Simulation summary

Boltzmann equation in r2SCAN+rVV10 run on Nb2SiTe4 (No. 2) finished: fraction of the phonon thermal conductivity carried by interband tunneling at 300 K (r2SCAN BTE) = 0.75 %, max/min LTC anisotropy at 300 K (DFT-r2SCAN + BTE) = 9.74, minimum principal component of κph(300 K) from the BTE at the r²SCAN level = 1.91 W/m·K, r2SCAN Boltzmann-equation mean phonon linewidth relative to frequency at 300 K = 0.74 %, r2SCAN BTE lattice thermal conductivity at 300 K, averaged over x, y and z = 12.68 W/m·K
r²SCAN run on Y4FeAu (No. 15) finished: C44 = 11.4 GPa, C55 = 18.4 GPa, C66 = 2.2 GPa, C15 = 9.4 GPa, C25 = 6.8 GPa, C35 = -0.5 GPa
HSE06+SOC run on HfP2O7 (Pa-3), electrons finished: S at carrier concentration 1e+18 cm⁻³ and T = 300 K = -576 μV K⁻¹, S at carrier concentration 1e+19 cm⁻³ and T = 300 K = -380 μV K⁻¹, S at carrier concentration 1e+20 cm⁻³ and T = 300 K = -197 μV K⁻¹, S at carrier concentration 1e+21 cm⁻³ and T = 300 K = -61 μV K⁻¹
HSE06 run on SrGe2F11 (No. 46) finished: highest F on-site moment magnitude within atom-centered spheres = 0.47 Bohr magnetons
r²SCAN run on In5Bi3 (No. 140) finished: width of the photon-energy range with indefinite permittivity = 0.00 eV, chroma = 2, CIE L* = 92, CIELAB a* = 0.00, b* = 2, lowest plasma energy Ep over electric-field directions = 3.11 eV
BEEF-vdW run on KNa2Ag3SbP (R3m) finished: formation energy per atom = -0.30 eV atom⁻¹
HSE06 run on Ba3Sn2O7 (No. 139), F_O, Wyckoff position 4e at (0, 0, 0.31) finished: (+1/0) thermodynamic transition level above the valence band edge = 3.52 eV, (+1/0) thermodynamic transition level below the conduction band edge = 0.02 eV
r²SCAN run on ordered ScGa0.5Al0.5 (No. 123) finished: C11 = 101 GPa, C12 = 72.9 GPa, C13 = 73.7 GPa, C33 = 96.6 GPa, C44 = 86.5 GPa, C66 = 86.6 GPa
r²SCAN run on Ni0.233Fe0.767Al (No. 221), configurationally random alloy (remark: The cell didn't keep the structure that is given, since it was strained by 5%, so its values are those of a distorted form) finished: formation energy per atom = -0.31 eV atom⁻¹
r²SCAN run on AgSnBi (F-43m), Hg substituting for Ag, 1 in 8 finished: substitution energy = 0.31 eV
r2SCAN+rVV10 run on PdAu2Te6 (No. 162) finished: imaginary part of the dielectric constant due to interband transitions at 3 eV = 5.6, imaginary part of the dielectric constant due to interband transitions at 5 eV = 3.6
r²SCAN run on Sc20O19 (No. 87) finished: Sc 3d partial density of states at the Fermi level per eV per Sc atom = 0.71, O 2p partial density of states at the Fermi level per eV per O atom = 0.064